First-principles data

compound & symmetry & system & functional & onset of strong absorption (10 per μm) [eV] & reflectance at 589 nm [%] & refractive index at 589 nm & extinction coefficient at 589 nm & refractive index at 193 nm & extinction coefficient at 193 nm \\
\hline
CsRbK$_2$Cl$_4$ & P2/m & - & r²SCAN & 6.479 & 5.228 & 1.593 & 0.000 & 1.962 & 0.132 \\
Al$_2$SeSCl$_2$ & Pm & +2.4% [010] uniaxial strain & GW (G0W0 from HSE06) & 6.630 & 9.482 & 1.890 & 0.000 & 2.481 & 0.068 \\
InSbSSe$_2$ & P3m1 & +1% [11$\bar{2}$0] uniaxial strain & r²SCAN+D3(BJ) & 1.760 & 48.13 & 4.639 & 1.994 & 1.056 & 1.642 \\
Bi2AlS4I & C2/m & - & TM & 2.458 & 33.94 & 3.785 & 0.145 & 1.610 & 1.373 \\